Computed values

1. SrBiVO₅ (space group P1̄, no. 2): r2SCAN E above hull 0.0 meV per atom, cohesive energy 5.39 eV atom⁻¹, volumetric mass density 5.59 g cm⁻³, formation energy per atom including spin-orbit coupling -2.470 eV atom⁻¹
2. K4SnCl6 (space group R-3c): r²SCAN+rVV10 E above hull 22 meV per atom, cohesive energy 3.35 eV atom⁻¹, volumetric mass density 2.50 g cm⁻³, formation energy per atom including spin-orbit coupling -1.982 eV atom⁻¹
3. Cs₂AuF (space group Pnma, no. 62): r²SCAN+rVV10 E above hull 61 meV per atom, cohesive energy 3.12 eV atom⁻¹, volumetric mass density 5.85 g cm⁻³, formation energy per atom including spin-orbit coupling -1.526 eV atom⁻¹
4. AuSbS3 (space group P21/c): r²SCAN+rVV10 E above hull 88 meV per atom, cohesive energy 3.28 eV atom⁻¹, volumetric mass density 5.30 g cm⁻³, formation energy per atom including spin-orbit coupling -0.113 eV atom⁻¹
5. La2Cu2O5 (space group P42/m): r2SCAN E above hull 25 meV per atom, cohesive energy 5.70 eV atom⁻¹, volumetric mass density 6.59 g cm⁻³
6. C₃₆H₄₂Cr (space group C2, no. 5): r²SCAN+rVV10 E above hull 158 meV per atom, cohesive energy 4.82 eV atom⁻¹, volumetric mass density 1.32 g cm⁻³
7. C₁₁H₉N₃O₂ (space group P2₁, no. 4): r²SCAN+rVV10 E above hull 230 meV per atom, cohesive energy 5.19 eV atom⁻¹, volumetric mass density 1.55 g cm⁻³
8. C16H13BrN2O3 (space group Cc): r²SCAN+rVV10 E above hull 275 meV per atom, cohesive energy 5.10 eV atom⁻¹, volumetric mass density 1.72 g cm⁻³
9. Nb₄SiSe₈ (space group R3m, no. 160): r2SCAN E above hull 62 meV per atom, cohesive energy 4.78 eV atom⁻¹, volumetric mass density 5.97 g cm⁻³
10. ordered Mg₀.₅Zn₀.₅Te (space group Pnma, no. 62): r²SCAN+rVV10 E above hull 144 meV per atom, cohesive energy 2.76 eV atom⁻¹, volumetric mass density 4.02 g cm⁻³, formation energy per atom including spin-orbit coupling -0.629 eV atom⁻¹
11. RbK₂PuO₅ (space group Immm, no. 71): r2SCAN E above hull 0.0 meV per atom, cohesive energy 4.49 eV atom⁻¹, volumetric mass density 4.90 g cm⁻³, formation energy per atom including spin-orbit coupling -2.343 eV atom⁻¹
12. MgAl₂Se₄ (space group I4̄, no. 82): r²SCAN+rVV10 E above hull 0.0 meV per atom, cohesive energy 4.02 eV atom⁻¹, volumetric mass density 3.72 g cm⁻³
13. GdAt₃ (space group R3̄, no. 148): r²SCAN+rVV10 E above hull 0.0 meV per atom, volumetric mass density 7.15 g cm⁻³, formation energy per atom including spin-orbit coupling -1.169 eV atom⁻¹
14. ZnScGaO₄ (space group Imma, no. 74): r2SCAN E above hull 54 meV per atom, cohesive energy 5.38 eV atom⁻¹, volumetric mass density 5.22 g cm⁻³
15. SmMoO₄Cl (space group C2/m, no. 12): r2SCAN (remark: 4f levels left out) E above hull 0.0 meV per atom, volumetric mass density 4.53 g cm⁻³
16. Ba2Ca(BO3)2 (space group C2/m): r2SCAN E above hull 0.0 meV per atom, cohesive energy 6.34 eV atom⁻¹, volumetric mass density 4.72 g cm⁻³
17. C₁₄H₁₄Cl₂N₂O₄ (space group P1̄, no. 2): r²SCAN+rVV10 E above hull 246 meV per atom, cohesive energy 4.88 eV atom⁻¹, volumetric mass density 1.60 g cm⁻³
18. C₁₂H₈N₄O (space group Fdd2, no. 43): r²SCAN+rVV10 E above hull 351 meV per atom, cohesive energy 5.24 eV atom⁻¹, volumetric mass density 1.43 g cm⁻³
19. Sr₅Ru₂N₇ (space group P1̄, no. 2): r2SCAN E above hull 0.0 meV per atom, cohesive energy 4.58 eV atom⁻¹, volumetric mass density 5.06 g cm⁻³
20. cubic RbNiF3 (space group Pm-3m): r²SCAN+U E above hull 0.0 meV per atom, volumetric mass density 4.92 g cm⁻³; vs experiment: RbNiF3 (6H, P63/mmc): density = 4.742 g/cm³ (single crystal, X-ray density, X-ray diffraction)
21. C₃₂H₁₆Cl₂GeN₈ (space group P1̄, no. 2): r²SCAN+rVV10 E above hull 218 meV per atom, cohesive energy 5.58 eV atom⁻¹, volumetric mass density 1.75 g cm⁻³
22. LaMgPH₂ (space group P4mm, no. 99): r2SCAN E above hull 74 meV per atom, cohesive energy 3.57 eV atom⁻¹, volumetric mass density 3.75 g cm⁻³
23. KLiPuS₃ (space group Cmcm, no. 63): r2SCAN E above hull 1 meV per atom, cohesive energy 4.15 eV atom⁻¹, volumetric mass density 4.38 g cm⁻³, formation energy per atom including spin-orbit coupling -1.734 eV atom⁻¹
24. Na₂AgCaF₆ (space group P1, no. 1): r2SCAN E above hull 66 meV per atom, cohesive energy 4.04 eV atom⁻¹, volumetric mass density 3.53 g cm⁻³